Calculated properties

Within DFT (r2SCAN), Cs2TlLuF6 in No. 225 is found to have a 5p orbital population per Cs atom (occupied states) of 5.9, a cesium 5p band centre (filled states only, valence band top at zero) of -6.89 eV, a 6s orbital population per Tl atom (occupied states) of 1.8, a thallium 6s band centre (filled states only, valence band top at zero) of -2.10 eV, a 6p orbital population per Tl atom (occupied states) of 0.5 and a thallium 6p band centre (filled states only, valence band top at zero) of -3.97 eV.
ScCoSi2 in Immm was studied in DFT (r2SCAN), where its ΔHf equals -0.68 eV/atom.
Within r2SCAN+rVV10, Sr3EuN2I2 in No. 156 is found to have a principal EFG component Vzz at the Eu site of 8.67 ×10²¹ V/m², a Eu-site field-gradient asymmetry parameter of 0.00, a magnitude of the Eu quadrupole coupling constant of 189 MHz and a highest Eu NQR frequency of 56.8 MHz.
Within DFT (r2SCAN), CrZn2 in No. 12 is found to have a calculated energy gap of 0.00 eV.
Within SevenNet-0 (machine-learned potential), potassium hexafluoroiridate(V) in No. 166 is found to have a bulk modulus K of 17 GPa.
K3OCl in Pnma was studied in r2SCAN+rVV10, where its energy above hull (E_hull) equals 23 meV/atom, its cohesive energy equals 3.01 eV/atom and its density ρ equals 2.14 g/cm^3.
Within hybrid DFT (HSE06), KCoCrF6 in P-1 is found to have a calculated energy gap of 4.15 eV.
InAlB2N4 in No. 156 was studied in hybrid DFT (HSE06), where its calculated smallest valence-to-conduction band gap at the same k-point equals 2.023 eV and its median photon energy hν for optical transitions equals 10.09 eV.
Ba2Zn2P2O in No. 12 (at 300 kelvin) was studied in DFT (r2SCAN), where its phonon thermal conductivity along the a axis equals 3.0 W/mK, its κ_lat (b axis) equals 3.8 W/mK and its lattice thermal conductivity κl in the c direction equals 2.6 W/mK.
Pb6SiGeO2 in No. 123 (lattice parameters set to Ca6SiGeO2 values) was studied in DFT (r2SCAN), where its bulk modulus K equals 120 GPa.
Holes in ordered BaTe0.5Se0.5 in No. 166 was studied in HSE06 + spin-orbit coupling, where its peak thermoelectric power factor per relaxation time at 300 K for a thermopower magnitude of 100 μV/K or more equals 4.7 ×10¹⁰ W/(m K² s) and its peak thermoelectric power factor per relaxation time at 600 K for a thermopower magnitude of 100 μV/K or more equals 20 ×10¹⁰ W/(m K² s).
Al2Si4O10(O2) in No. 2 (at 300 kelvin) was studied in r2SCAN+rVV10, where its 100 × F_cubic/F_harmonic at classical thermal displacements equals 13, its percent of heat-carrying phonon scattering due to four-phonon processes equals 8 and its Wigner coherence term as a percentage of total κL equals 2.
CrAg3Te4 in No. 215 was studied in MACE-MPA-0 (machine-learned potential), where its bulk modulus K equals 14 GPa.
InGaAlSb3(100) in No. 44 was studied in r2SCAN+rVV10, where its surface ionization energy equals 4.79 eV.
Within r2SCAN+rVV10, ZnMnIn4S8 in No. 8 is found to have an energy above hull (E_hull) of 37 meV/atom, a cohesive energy of 3.71 eV/atom and a density ρ of 4.29 g/cm^3.
Within r2SCAN+rVV10, Sn2CrTe6 in No. 12 is found to have a magnetic moment of 0.29 Bohr magnetons per atom.
Ca5CdO6 in No. 12 was studied in DFT (r2SCAN), where its rigidity modulus equals 75.0 GPa, its Young's modulus equals 186 GPa, its Poisson's ratio equals 0.24, its density ρ equals 4.16 g/cm^3, its bulk modulus equals 121 GPa and its universal anisotropy index (5G_V/GR + KV/KR − 6) equals 0.00.
Within DFT (r2SCAN), La2YCu2 in No. 127 is found to have a DOS at the Fermi level of 0.98 per eV per atom.
Rb2SrF2I2 in No. 139 (lattice parameters set to Rb2CaF2I2 values) was studied in DFT (PBEsol), where its mean nearest-neighbor separation equals 2.838 Å and its Sr-site bond length averaged over the 4 nearest neighbours equals 2.345 Å.
Within DFT (r2SCAN), NbWCo in No. 70 is found to have a ΔHf of 0.02 eV/atom.
Within HSE06 + spin-orbit coupling, holes in Ba3SrSi8O8N8 in No. 1 is found to have a Seebeck coefficient α for a doping density of 1e+18/cm³ at 600 K of 678 μV K⁻¹, a Seebeck coefficient α for a doping density of 1e+19/cm³ at 600 K of 480 μV K⁻¹, a Seebeck coefficient α for a doping density of 1e+20/cm³ at 600 K of 285 μV K⁻¹ and a Seebeck coefficient α for a doping density of 1e+21/cm³ at 600 K of 120 μV K⁻¹.
Cs3Sr2PaS6 in C2/m was studied in r2SCAN+rVV10, where its calculated minimum direct band gap with spin-orbit coupling equals 2.26 eV.
NdRhGe3 in No. 107 was studied in linear response in r2SCAN, where its electron-phonon coupling constant λ (r2SCAN) equals 0.42.
Within DFT (r2SCAN), Zn4MnS5 in No. 156 (at 600 kelvin) is found to have a median mean free path of heat-carrying phonons of 100 nm, a median group velocity vg of the heat carriers of 2.5 km s⁻¹ and a τ_median of heat-conducting phonons of 40 ps.